DFT results

compound & symmetry & theory & phonon-limited resistivity at 300 K along the most conductive direction (r2SCAN) [micro-ohm cm] & ρ$_{max}$/ρ$_{min}$ over crystal directions in r2SCAN & phonon-limited resistivity at 77 K from the Ziman formula (r2SCAN) [micro-ohm cm] & temperature coefficient of resistivity (TCR) due to electron-phonon scattering at 300 K, calculated with r2SCAN [% per K] & Drude relaxation time at 300 K (r2SCAN) [fs] & r2SCAN plasma frequency [eV] \\
\hline
Ca-Au-Al compound Ca$_{2}$Au$_{7}$Al$_{3}$ & No. 10 & r2SCAN & 21.41 & 2.12 & 7.02 & 0.343 & 5.0 & 5.59 \\